Simulation summary

## tetragonal Ag₂LaPd [I4/mmm]
DFT-r2SCAN results
net magnetic moment: 0.00 μB per formula unit

## triclinic Ag₂CF₅MnO₂ [P-1]
r²SCANh results
net magnetic moment: 0.00 μB per formula unit

## monoclinic BaMo₂O₄ [P2/c]
r²SCAN+U results
net magnetic moment: 0.00 μB/formula unit

## tetragonal Co₄CrMn₃S₈ [P-4]
r²SCANh results
total magnetic moment: 7.00 μB per formula unit

## orthorhombic Co₂MnSc₆ [Immm]
DFT-r2SCAN results
total spin moment: 0.00 μB/formula unit

## rhombohedral Rh₆V₇ [R-3m]
DFT-r2SCAN results
remark: doubtful; other calculations of this phase find no net moment
total spin moment: 1.86 μB per formula unit

## ZnMo2O4 [Pmma]
r²SCAN+U results
total magnetic moment: 0.00 μB/formula unit

## hexagonal Pd₂Si [P-62m]
SCAN results
total magnetic moment: 0.00 μB per formula unit

## tongbaite (C₂Cr₃)
optB86b-vdW results
total magnetization per formula unit: 0.00 Bohr magnetons

## monoclinic LaOSe [P2₁/c]
DFT-HSE06 results
magnetic moment per formula unit: 0.00 μB

## tetragonal Cs₂HgI₆Pd [I4/mmm]
r²SCAN+rVV10 results
net magnetic moment: 0.00 μB per formula unit

## hexagonal C₂N₃Ta₂Ti₃ [P-6m2]
DFT-PBEsol results
total magnetic moment: 0.29 μB per formula unit

## Fe6Al2C [P4/mmm]
DFT-PBEsol results
total magnetization per formula unit: 9.82 Bohr magnetons

## orthorhombic MnPd₅ [Amm2]
SOGGA results
remark: doubtful: a missing or small moment may come from starting with too little spin, or none
net moment per formula unit: 0.00 μB

## rhombohedral C₃Nb₄S [R-3m]
DFT-r2SCAN results
total spin moment: 0.00 μB per formula unit

## monoclinic Fe₃NiPt₂ [C2/m]
TASK results
total spin moment: 10.81 μB/formula unit

## cubic Mn₂Zr [Fd-3m]
DFT-PBEsol results
net magnetic moment: 1.42 μB/formula unit

## monoclinic Ca₅LiO₉V₃ [C2/m]
DFT-HSE06 results
remark: the magnetic order is undecided
magnetic moment: 2.00 μB per formula unit

## rhombohedral Ca₂ClP [R-3m]
DFT-r2SCAN results
total magnetization per formula unit: 0.00 Bohr magnetons

## monoclinic In₅Pt₂Ti₄ [P2/m]
DFT-r2SCAN results
magnetic moment: 0.00 μB per formula unit

## CuNi2O4 [Fd-3m]
DFT-r2SCAN results
net magnetic moment: 1.00 μB per formula unit

## trigonal NiO₆TiW [P-31c]
r²SCAN+U results
net magnetic moment: 0.00 μB per formula unit

## Tb3FeCr2Te4 [P4mm]
DFT-r2SCAN results
remark: 4f moments left out; the magnetic order is undecided
total magnetic moment per formula unit: 2.48 μB

## tetragonal In₂MnPbTe₄ [I-42m]
DFT-PBEsol results
magnetic moment per formula unit: 0.00 μB

## H4MnO2BrCl [Cm]
DFT-PBE results
remark: another spin order may be lower
net moment: 5.00 μB/formula unit

## La6IrO12 [R-3]
DFT-r2SCAN results
total spin moment: 0.00 μB per formula unit

## cubic GeMo [P2₁3]
DFT-r2SCAN results
net moment per formula unit: 0.00 μB

## lithium niobate-type FeO₃Ti
LAK results
remark: other calculations of this phase find no net moment
net moment: 4.0 μB/formula unit

## V3Si2O8 [P21/c]
r²SCAN+U+rVV10 results
magnetic moment: 0.00 μB per formula unit

## hexagonal BiCdMg₁₄ [P-6m2]
DFT-r2SCAN results
magnetic moment: 0.00 μB per formula unit

## Ca8Y7Bi8SnSe32 [C2/m]
HSEsol results
remark: the magnetic order is undecided
magnetic moment: 1.00 μB/formula unit

## triclinic F₄MnRb [P-1]
r²SCAN+U+rVV10 results
remark: the magnetic order is undecided
magnetic moment: 4.00 μB/formula unit